DFT results

BaPdH3 in Pm-3m by BEEF-vdW → formation enthalpy -0.40 eV/atom